DFT results

Formula	Symmetry	Theory	Energy width ΔE of the hyperbolic window [eV]	⟨ε_2^inter⟩ (800–2500 nm)
tetragonal La3PdZn2	P4/mmm	DFT (r2SCAN)	0.00	37
Zr7Co2Pd2	Imm2	DFT (r2SCAN)	0.00	46
Ba2MgPt2	Immm	DFT (r2SCAN)	0.00	21
tetragonal Sc4ZrIn3	I4/mmm	DFT (r2SCAN)	0.00	39
tetragonal In5SnBi	P4/mmm	DFT (r2SCAN)	0.00	75
tetragonal CaYPt4Si4	P4mm	DFT (r2SCAN)	0.00	35
ErRh4B4	P42/nmc	DFT (r2SCAN)	0.00	32
orthorhombic Mg2Ag7Zn2	Imm2	DFT (r2SCAN)	0.00	47
orthorhombic RhPt3Al2	Pmc21	DFT (r2SCAN)	0.00	42
orthorhombic LaRh5Ge2	Immm	DFT (r2SCAN)	0.00	47
orthorhombic ordered TaW0.5Mo1.5	Cmmm	DFT (r2SCAN)	0.00	30
tetragonal Rh2CoGa	P4/mmm	DFT (r2SCAN)	0.00	31